DFT results

When Ta2V3Fe (R-3m) is calculated with HSE12s, the lowest zone-centre optic mode frequency (negative when imaginary) is 132.6 cm-1.